Simulation summary

BeZn3S3Se [R3m, no. 160] by DFT (r2SCAN) → cell volume V (hexagonal axes, 24 atoms) 457.2 Å³
Ti6ZnSn [Pm-3, no. 200] by SCAN → cell volume V (Z = 1) 134.1 Å³, volume per atom 16.76 Å³
PtSi4 [P4/nbm, no. 125] by MACE-MPA-0 (machine-learned potential) → cell volume V (Z = 2) 152.9 Å³, volume per atom 15.29 Å³
KBiS2 [Imma, no. 74] by DFT (PBEsol) → cell volume V (Z = 8) 820.5 Å³
B2NP [P3m1, no. 156] by DFT (PBE) → cell volume V (Z = 1) 35.44 Å³
Sr2Pt2Ga [C2/m, no. 12] by BEEF-vdW → cell volume V 246.9 Å³, number of atoms in the cell 10
CoNb2(P2O7)3 [P2_1/c, no. 14] by r2SCAN+U → cell volume V (60 atoms) 797.4 Å³
Fe2CoPt [Pmmm, no. 47] by DFT (PBEsol) → cell volume V 48.70 Å³, number of formula units Z 1